First-principles data

manganese tantalum telluride (MnTaTe5) in Cmcm by r²SCAN+rVV10 → total magnetic moment per atom 0.00 μB per atom
ZnTe in F-43m, interstitial H next to interstitial H by hybrid DFT (HSE06) → association energy (positive = bound) for H_i′ + H_i^• → (H_i-H_i)^× 2.68 eV
Ag6MnF12 in R-3 by r²SCAN+U → net magnetization 0.042 T, degree of spin polarisation at the Fermi energy 100 %
copper chloride (CuCl3) in C2/m by rVV10 (remark: not the ground state) → total magnetic moment per atom 0.50 μB per atom
rock-salt barium monotelluride, antimony dopant on a tellurium site by r²SCAN+rVV10 with HSE06 band edges → (+1/0) level relative to the valence band maximum 0.37 eV, (+1/0) level's depth below the conduction band minimum 1.93 eV, (0/−1) level relative to the valence band maximum 1.02 eV, (0/−1) level's depth below the conduction band minimum 1.28 eV
As4HgMgSi2 in I-4 by DFT (r2SCAN) → calculated lowest direct bandgap including spin-orbit interaction 1.08 eV
scandium sesquitelluride in Immm by r²SCAN+rVV10 → density of states at the Fermi energy including spin-orbit interaction 0.008 per eV per atom
barium indium antimonide (Ba5In2Sb) in I4/mcm by DFT (r2SCAN) → plasma frequency ωp 1.74 eV, RMS Fermi velocity 3.13 ×10⁵ m/s, figure of merit ρ0λ 54.2 ×10⁻¹⁶ Ω m², lowest plasma frequency ωp 1.11 eV, maximum plasma frequency 1.98 eV, product of resistivity and electron mean free path along the most favourable axis 42.3 ×10⁻¹⁶ Ω m²